| Crystal | Symmetry | System | Functional | Remark | Result |
|---|---|---|---|---|---|
| monoclinic Rb2ScNpSe4 | #10 | - | r2SCAN+rVV10 | - | electron DOS mass m_de 1.1 m_e; effective density of states in the conduction band at 300 K 3e+19 per cm³; energy offset of the next same-spin conduction band 0.03 eV; effective hole mass 0.77 m_e; m*_DOS,h 2.7 m_e; effective valence band density of states (300 K) 1.1e+20 per cm³ |
| Ca2CdP2 | Cmc21 | neutral P vacancy, site 4a at 0 0.18 0.76, P-rich | r2SCAN | - | E_form 2.92 eV |
| trigonal La2O2S (01-11)/trigonal Sm2O2S (01-11) | - | - | r2SCAN+rVV10 | - | ideal work of separation (W_sep) 1.71 J m⁻²; shortest nearest-neighbor distance across the interface 2.32 Å; dipole-induced potential shift at the interface -0.364 eV |
| a-O0.625Al0.25Si0.125 | - | point defect H_i, site-averaged, E_F at the VBM, chemical potential referenced to molecular H2 | HSE06 | this method failed its lab check; a learned potential made the glass; HSE06 spreads holes too much in silica | ΔE_f (charge state +1) -3.10 eV; ΔE_f (charge state 0) 1.99 eV; ΔE_f (charge state -1) 4.64 eV |